Calculated properties

When SnZnTe2 [P-4m2] is calculated with PET-MAD-S 1.6 (machine-learned potential), the volume of the unit cell is 144.9 Å³ and the number of formula units Z is 1. We ran DFT-r2SCAN on NaTaAs2 [R-3m] and found that its cell volume V (hexagonal axes) is 252.3 Å³, its number of formula units Z is 3 and its volume per atom is 21.03 Å³. We ran DFT-PBE on ZrSiO4 [P-4m2] and found that its unit cell volume (Z = 1) is 63.16 Å³. We ran DFT-HSE06 on V3Al [P4/mmm] and found that its cell volume is 53.91 Å³ and its number of atoms in the cell is 4. We ran SevenNet-0 (machine-learned potential) on Ca3O2Se [P-3m1] and found that its unit-cell volume (Z = 1) is 107.1 Å³. We ran r2SCAN+U on zircon gadolinium vanadate and found that its unit-cell volume is 330.2 Å³ and its number of formula units Z is 4. When LuScS2Br2 [Pmm2] is calculated with rVV10, the volume of the conventional unit cell is 160.8 Å³ and the number of formula units Z is 1. We ran r2SCAN+U+rVV10 on LiFeMoI6 [P312] and found that its conventional cell volume is 298.1 Å³ and its number of atoms in the cell is 9. We ran DFT-r2SCAN on LiGa3Sb2S2 [P-4m2] and found that its unit cell volume is 194.5 Å³ and its number of formula units Z is 1. When K2Li3I5 [C2/m] is calculated with DFT (LDA), the cell volume V is 626.0 Å³, the number of atoms in the cell is 20 and the volume per atom is 31.30 Å³. When TbNiIn [P-62m] is calculated with DFT-r2SCAN, the conventional cell volume (Z = 3) is 180.0 Å³ and the volume per atom is 20.00 Å³. We ran vdW-DF on PbGe5C2 [P3m1] and found that its cell volume (Z = 2) is 337.9 Å³. When Pb2SeTe [Pmm2] is calculated with WC, the volume of the conventional unit cell is 124.4 Å³, the number of formula units Z is 1 and the volume per atom is 31.10 Å³. We ran DFT-r2SCAN on La2BeGeO6 [Fm-3m] and found that its unit cell volume (Z = 4) is 426.4 Å³. We ran PET-MAD-S 1.6 (machine-learned potential) on CaBr2Cl2 [P-1] and found that its volume of the conventional unit cell is 294.6 Å³ and its number of atoms in the cell is 10. We ran r2SCAN+rVV10 on LiAgSrCl4 [Imma] and found that its unit cell volume is 697.2 Å³ and its number of formula units Z is 4. When LiUN2 [I4_1/amd] is calculated with SevenNet-l3i5 (machine-learned potential), the unit cell volume is 211.9 Å³, the number of formula units Z is 4 and the volume per atom is 13.25 Å³. We ran DFT-PBE on ScIn2Y3Al6N12 [P31m] and found that its volume of the unit cell (Z = 1) is 328.6 Å³. We ran CHGNet 0.3.0 (machine-learned potential) on SrZn2As2 [P-3m1] and found that its volume of the unit cell is 116.6 Å³, its number of formula units Z is 1 and its volume per atom is 23.32 Å³. When Mn3In2Sb3O14 [C2/m] is calculated with r2SCAN+U, the unit cell volume is 517.9 Å³ and the number of atoms in the cell is 44. When schuetteite (Hg3SO6) [P3_121] is calculated with PET-OMat-S+D3(BJ) (machine-learned potential), the cell volume V (Z = 3) is 451.7 Å³. When Mg2ScPd2 [C2/m] is calculated with rev-vdW-DF2, the unit cell volume (Z = 2) is 175.6 Å³. When CuMg2AlS4 [Pmn2_1] is calculated with DFT-r2SCAN, the volume of the unit cell is 326.9 Å³ and the number of atoms in the cell is 16. We ran DFT-r2SCAN on K2PbSnO4 [Pmn2_1] and found that its unit cell volume (Z = 2) is 321.3 Å³. When CuAlTe2 [I-42d] is calculated with vdW-DF-cx, the volume of the conventional unit cell is 446.2 Å³ and the number of formula units Z is 4. When Hf2ZrN [Cmmm] is calculated with MS1, the unit cell volume (Z = 2) is 139.5 Å³. When AgIn2AsTe2 [I-4m2] is calculated with DFT-r2SCAN, the volume of the unit cell (Z = 2) is 385.0 Å³. We ran DFT-PBEsol on Mn2Fe2Co [Fmmm] and found that its volume of the conventional unit cell (20 atoms) is 213.7 Å³. When RbBeRhSe3 [Cmcm] is calculated with DFT-r2SCAN, the conventional cell volume (Z = 4) is 558.5 Å³ and the volume per atom is 23.27 Å³. We ran DFT-PBE on Be3CoO4 [Amm2] (remark: not the ground state) and found that its volume of the unit cell is 136.4 Å³ and its number of formula units Z is 2. When AsON [Pmn21] is calculated with r2SCAN+rVV10, the volume of the conventional unit cell (Z = 2) is 61.80 Å³. We ran rVV10 on orthorhombic perovskite NaOsO3 and found that its unit cell volume is 223.6 Å³, its number of atoms in the cell is 20 and its volume per atom is 11.18 Å³.